Calculations on Rb₂Bi₂(SeO₃)₃F₂ in Cm, monoclinic with DFT-r2SCAN yield a maximum longitudinal piezoelectric stress coefficient of 2.14 C/m2, an absolute value of the hydrostatic piezoelectric charge coefficient of 16.7 pC/N, a maximum longitudinal g coefficient of 212 mV m/N, a (k_t²)_max of 26.6 % and a largest thickness-shear coupling k² of 62.0 %.

Calculations on molybdenum trioxide (MoO₃) in Pc, monoclinic with DFT-r2SCAN yield a maximum longitudinal piezoelectric stress coefficient of 4.34 C/m2, a piezoelectric coefficient d_33 maximized over crystal orientation of 170 pC/N, a highest shear-mode piezoelectric charge coefficient of 346 pC/N, an absolute value of the hydrostatic piezoelectric charge coefficient of 16.5 pC/N, a maximum longitudinal g coefficient of 182 mV m/N and a (k_t²)_max of 66.2 %.